DFT results

r²SCAN run on Ca2Pd3AgSn4 [P-4m2, No. 115] (remark: metallic, and in good metals electrons carry most of the heat) finished: longitudinal sound speed = 3.70 km/s, transverse sound speed = 1.39 km/s, mean sound speed = 1.57 km/s, Debye temperature = 166 K, minimum lattice thermal conductivity = 0.45 W/(m K)